hexagonal In3CuPd2Sc3 (P-62m) was studied in DFT-r2SCAN, where its interband part of Im ε(ω) at a photon energy of 0.5 eV equals 19, its interband part of Im ε(ω) at a photon energy of 0.75 eV equals 11, its interband part of Im ε(ω) at a photon energy of 1 eV equals 39, its interband part of Im ε(ω) at a photon energy of 1.25 eV equals 48, its interband part of Im ε(ω) at a photon energy of 1.5 eV equals 33 and its interband part of Im ε(ω) at a photon energy of 2 eV equals 23.
Within DFT-r2SCAN, ScZr2P2 (P4/mbm) is found to have an interband part of Im ε(ω) at a photon energy of 0.5 eV of 34, an interband part of Im ε(ω) at a photon energy of 0.75 eV of 32, an interband part of Im ε(ω) at a photon energy of 1 eV of 36, an interband part of Im ε(ω) at a photon energy of 1.25 eV of 27, an interband part of Im ε(ω) at a photon energy of 1.5 eV of 25 and an interband part of Im ε(ω) at a photon energy of 2 eV of 16.
Within DFT-r2SCAN, ScNi3Zn2 (P6/mmm) is found to have an interband part of Im ε(ω) at a photon energy of 0.5 eV of 95, an interband part of Im ε(ω) at a photon energy of 0.75 eV of 35, an interband part of Im ε(ω) at a photon energy of 1 eV of 42, an interband part of Im ε(ω) at a photon energy of 1.25 eV of 38, an interband part of Im ε(ω) at a photon energy of 1.5 eV of 29 and an interband part of Im ε(ω) at a photon energy of 2 eV of 12.
hexagonal InPt2Y (P63/mmc) was studied in DFT-r2SCAN, where its interband part of Im ε(ω) at a photon energy of 3 eV equals 10 and its interband part of Im ε(ω) at a photon energy of 5 eV equals 9.1.
Within DFT-r2SCAN, LaPd2ZnAl (P4/nmm) is found to have an interband part of Im ε(ω) at a photon energy of 3 eV of 6.8 and an interband part of Im ε(ω) at a photon energy of 5 eV of 5.1.
Within DFT-r2SCAN, orthorhombic Sn4RhBa (Cmcm) is found to have an interband part of Im ε(ω) at a photon energy of 0.5 eV of 100, an interband part of Im ε(ω) at a photon energy of 0.75 eV of 60, an interband part of Im ε(ω) at a photon energy of 1 eV of 39, an interband part of Im ε(ω) at a photon energy of 1.25 eV of 30, an interband part of Im ε(ω) at a photon energy of 1.5 eV of 28 and an interband part of Im ε(ω) at a photon energy of 2 eV of 18.
Within DFT-r2SCAN, tetragonal ZnNb4Ti (P4/mmm) is found to have an interband part of Im ε(ω) at a photon energy of 3 eV of 18 and an interband part of Im ε(ω) at a photon energy of 5 eV of 12.
Within DFT-r2SCAN, HfTa2Al2 (P4/mbm) is found to have an interband part of Im ε(ω) at a photon energy of 3 eV of 16 and an interband part of Im ε(ω) at a photon energy of 5 eV of 9.6.
Within DFT-r2SCAN, tetragonal Ga2Rh2Sr (I4/mmm) is found to have an interband part of Im ε(ω) at a photon energy of 3 eV of 9.6 and an interband part of Im ε(ω) at a photon energy of 5 eV of 4.2.
monoclinic Cu2S (dicopper sulfide) (P21) was studied in DFT-r2SCAN, where its interband part of Im ε(ω) at a photon energy of 3 eV equals 8.6 and its interband part of Im ε(ω) at a photon energy of 5 eV equals 6.7.
monoclinic Hf8C3N2 (C2/m) was studied in DFT-r2SCAN, where its interband part of Im ε(ω) at a photon energy of 0.5 eV equals 46, its interband part of Im ε(ω) at a photon energy of 0.75 eV equals 34, its interband part of Im ε(ω) at a photon energy of 1 eV equals 26, its interband part of Im ε(ω) at a photon energy of 1.25 eV equals 21, its interband part of Im ε(ω) at a photon energy of 1.5 eV equals 18 and its interband part of Im ε(ω) at a photon energy of 2 eV equals 18.
tetragonal Fe2WV3 (P4/mmm) was studied in DFT-r2SCAN, where its interband part of Im ε(ω) at a photon energy of 3 eV equals 22 and its interband part of Im ε(ω) at a photon energy of 5 eV equals 12.